| Crystal | Space group | Method | Result |
|---|---|---|---|
| Ca3Se2Te | No. 164 | r2SCAN meta-GGA | cell volume 169.6 Å³; number of atoms in the cell 6 |
| O3-CoNaO2 | No. 166 | DFT-LDA | cell volume (hexagonal axes, Z = 3) 106.7 Å³ |
| GeSi3O8 | Pmmm | DFT-LDA | cell volume 96.16 Å³; number of formula units Z 1 |
| ReMoS3Te | No. 156 | PBE+D3(BJ) | cell volume 110.4 Å³; number of formula units Z 1 |
| intermetallic PdCuZn2 | No. 59 | vdW-DF2 | cell volume (8 atoms) 122.8 Å³ |
| Ti2CGe MAX phase | No. 194 | HSE03 | cell volume 105.1 Å³; number of atoms in the cell 8 |
| Al3GaP3Sb | No. 38 | HSE06 hybrid DFT | cell volume (16 atoms) 359.4 Å³ |
| Te | Cmmm | r2SCAN+rVV10 | cell volume (4 atoms) 137.2 Å³ |
| bcc Na | - | r2SCAN meta-GGA | cell volume 75.47 Å³; number of atoms in the cell 2 |
| FrTlI2 (francium thallium iodide) | No. 166 | DFT (PBEsol) | cell volume (hexagonal axes) 587.4 Å³; number of atoms in the cell 12 |
| Hg2SeS | P-4m2 | DFT (PBEsol) | cell volume 108.9 Å³; number of formula units Z 1 |
| Rb2NaInI4 | P2/m | r2SCAN meta-GGA | cell volume (Z = 1) 355.5 Å³ |
| ZrSn2PtSe8 (zirconium tin platinum selenide) | No. 12 | r2SCAN meta-GGA | cell volume (Z = 2) 629.3 Å³ |
| ZnTe | P6222 | SCAN | cell volume (Z = 3) 151.9 Å³; volume per atom 25.32 Å³ |
| MgSnO3 | Imma | MACE-MPA-0+D3(BJ) (machine-learned potential) | cell volume 230.3 Å³; number of formula units Z 4 |
| intermetallic MnFe4Co3 | No. 25 | MEAM (force field) | cell volume 93.01 Å³; number of atoms in the cell 8 |
| CuS (copper sulfide) | No. 186 | AM05 | cell volume 205.5 Å³; number of atoms in the cell 12 |
| CuCs2Cl3F | No. 71 | r2SCAN+rVV10 | cell volume (Z = 2) 381.4 Å³ |
| NpS (neptunium sulfide) | No. 225 | DFT-LDA | cell volume 154.6 Å³; number of formula units Z 4 |
| khatyrkite (CuAl2) | - | DFT (PBEsol) | cell volume (12 atoms) 173.7 Å³ |
| intermetallic Ru7Co | No. 229 | GFN1-xTB (tight binding) | cell volume (16 atoms) 230.7 Å³ |
| Cs3FeO5P | No. 9 | r2SCAN+U | cell volume 884.8 Å³; number of atoms in the cell 40 |
| YFe2GaGe (yttrium iron gallium germanide) | No. 107 | revTPSS | cell volume 158.2 Å³; number of formula units Z 2 |
| In4B2P3As3 | No. 8 | r2SCAN meta-GGA | cell volume 515.4 Å³; number of atoms in the cell 24 |
| Al2GaInHf8N4 | No. 44 | PET-MAD-S 1.6 (machine-learned potential) | cell volume (32 atoms) 510.0 Å³ |
| intermetallic VNb2 | No. 139 | PET-OMat-S (machine-learned potential) | cell volume 100.5 Å³; number of atoms in the cell 6; volume per atom 16.74 Å³ |
| HfNbN2 | P-3m1 | DFT-LDA | cell volume (8 atoms) 85.47 Å³ |
| RbMnO4 (rubidium manganese oxide) | No. 62 | PET-OMat-S (machine-learned potential) | cell volume 451.9 Å³; number of atoms in the cell 24 |
| SrP6 (strontium phosphide) | No. 221 | MS2 | cell volume 205.6 Å³; number of formula units Z 1 |
| intermetallic BaAu5 | No. 216 | r2SCAN meta-GGA | cell volume (Z = 4) 517.3 Å³ |
| Ga4BAs5 | I-4m2 | DFT (PBEsol) | cell volume (20 atoms) 413.0 Å³; volume per atom 20.65 Å³ |
| Zr6ON | No. 149 | vdW-DF3-opt1 | cell volume (Z = 2) 283.4 Å³; volume per atom 17.71 Å³ |